DFT results

Within DFT (r2SCAN), B2 CoGa (Pm-3m) (no spin) is found to have a theoretical band gap of 0.00 eV.
β-NaFeO2 was studied in DFT-PBE, where its theoretical band gap equals 1.60 eV.
monoclinic thallium silver indium telluride (Tl2Ag3InTe4) (P21/m) was studied in hybrid DFT (HSE06), where its theoretical band gap equals 0.72 eV.
orthorhombic Ca4Be5B2N8 (Cmm2) was studied in DFT-PBE, where its theoretical band gap equals 2.44 eV.
Na2Li(SH)3 (Cm) was studied in hybrid DFT (HSE06), where its theoretical band gap equals 4.57 eV.
Within DFT (LDA), Sn3S5Se (P3m1) (at 0.5 GPa) is found to have a theoretical band gap of 0.69 eV.
Within DFT (r2SCAN), rutile SnO2 is found to have a theoretical band gap of 1.58 eV. In experiments on it, the band gap is 3.5 eV (rutile).
Within DD-RSH-CAM, chalcopyrite MgSiP2 (I-42d) is found to have a theoretical band gap of 2.18 eV. In experiments on it, the band gap is 2.03 eV (chalcopyrite, 298 K, pseudodirect, E perpendicular to c, photoconductivity).
RbC2O4F (P4/mbm) was studied in hybrid DFT (HSE06), where its theoretical band gap equals 5.98 eV.
Within DFT-PBEsol, Heusler ZrCu2Al (Fm-3m) is found to have a theoretical band gap of 0.00 eV.
rhombohedral TiSiC2 (R3m) (+0.75% biaxial strain in the (0001) plane) was studied in HSEsol, where its theoretical band gap equals 2.05 eV.
Within HSE06+D3, claudetite II (As2O3) is found to have a theoretical band gap of 4.48 eV. Measurements on it find a band gap of 4.0 eV (monoclinic).
Within hybrid DFT (HSE06), orthorhombic Be2BPN4 (Pmn21) is found to have a theoretical band gap of 6.11 eV.
Within DFT (r2SCAN), ZrMoNb2N4 (P-6m2) is found to have a theoretical band gap of 0.00 eV.
tetragonal potassium magnesium arsenide (KMgAs) (P4/nmm) was studied in hybrid DFT (HSE06), where its theoretical band gap equals 2.02 eV.
orthorhombic tin silicide (SnSi2) (Imm2) was studied in hybrid DFT (HSE06), where its theoretical band gap equals 0.85 eV.
Cs4ZrTe3Se (P21/m) was studied in hybrid DFT (HSE06), where its theoretical band gap equals 3.02 eV.
Within hybrid DFT (HSE06), monoclinic La4O4(SO4)S (C2) is found to have a theoretical band gap of 4.20 eV.
tetragonal Mg-Ag-Cd compound MgAgCd (I4mm) was studied in DFT-PBEsol, where its theoretical band gap equals 0.00 eV.
Within DFT-PBEsol, rhombohedral Sr2NCl (R-3m) is found to have a theoretical band gap of 1.78 eV.
Within HSE06@PBE, vacancy-ordered double perovskite Cs2GeCl6 (Fm-3m) (on the lattice of Cs2SnCl6) is found to have a theoretical band gap of 3.57 eV.
cristobalite-type BPO4 (+3% biaxial strain in the (100) plane, other dimensions held) was studied in HSE06@PBE, where its theoretical band gap equals 9.16 eV.
Within r2SCAN+D4, zinc-blende BN is found to have a theoretical band gap of 5.01 eV. Experiment gives it a band gap of 6.35 eV (cubic (c-BN)).
Within hybrid DFT (HSE06), cubic thallium indium rhenium oxide (Tl2InReO6) (Fm-3m) is found to have a theoretical band gap of 1.31 eV.
Within DFT-PBE, cubic La-Zn compound LaZn (Pm-3m) (-1.5% biaxial strain in the (110) plane, other dimensions held) is found to have a theoretical band gap of 0.00 eV. When unstrained LaZn (B2, Pm-3m) is measured, the band gap is 0 eV (a metal, no gap).
cubic titanium niobium hydride (Ti3NbH8) (Pm-3m) was studied in MS2, where its theoretical band gap equals 0.00 eV.
orthorhombic Ti2NBr (Pmm2) (+1.5% biaxial strain in the (001) plane) was studied in rev-vdW-DF2, where its theoretical band gap equals 0.00 eV.
IrPtAl2 (P4/mmm) was studied in DFT (LDA), where its theoretical band gap equals 0.00 eV.
Within hybrid DFT (HSE06), tetragonal sodium rhenium oxide (NaReO4) (I41/a) is found to have a theoretical band gap of 5.14 eV.
orthorhombic magnesium zinc titanium oxide (MgZnTiO4) (Imma) was studied in hybrid DFT (HSE06), where its theoretical band gap equals 3.98 eV.
Within hybrid DFT (HSE06), LiScGe2O6 (R3) is found to have a theoretical band gap of 6.52 eV.
Within DFT-PBEsol, B20 MnSi (P213) (+1% biaxial strain in the (001) plane) is found to have a theoretical band gap of 0.00 eV. Experiment gives unstrained MnSi (P213) a band gap of 0 eV (a metal, no gap).